Simulation summary

| compound | symmetry | theory | result |
|---|---|---|---|
| trigonal Al2BiSb2 | P3m1, no. 156 | r²SCAN | unit cell volume 2479 Å³; number of atoms in the cell 80 |
| rhombohedral InGaO2 | R-3m, no. 166 | r2SCANh | cell volume (hexagonal axes) 149.9 Å³; number of formula units Z 3 |